First-principles data

| Crystal | Space group | Case | Theory | Result |
|---|---|---|---|---|
| Ge3TeSe2 | P-3m1 | - | r2SCAN+rVV10 | mean surface energy of the equilibrium shape 0.252 J/m²; share of the equilibrium shape on its main form of face 54 %; flatness of the equilibrium shape 2.4; elongation of the equilibrium shape 1; sphericity of the equilibrium shape 0.79; formation energy of a 5 nm particle -0.103 eV per atom |
| In2O3 | Pbca | - | r2SCAN+rVV10 | mean surface energy of the equilibrium shape 1.66 J/m²; share of the equilibrium shape on its main form of face 21 %; flatness of the equilibrium shape 1.02; elongation of the equilibrium shape 1.08; sphericity of the equilibrium shape 0.97; formation energy of a 5 nm particle -1.726 eV per atom |
| NaIr5Zn2Al2As | P4/nmm | - | r2SCAN meta-GGA | mean surface energy of the equilibrium shape 0.62 J/m²; share of the equilibrium shape on its main form of face 76 %; flatness of the equilibrium shape 6.3; elongation of the equilibrium shape 1; sphericity of the equilibrium shape 0.55; formation energy of a 5 nm particle -0.463 eV per atom |
| Mg2V4B9 | P-3m1 | face: (1 0 12) | r2SCAN meta-GGA | mean surface energy of the equilibrium shape 1.13 J/m²; share of the equilibrium shape on its main form of face 64 %; flatness of the equilibrium shape 3.94; elongation of the equilibrium shape 1 |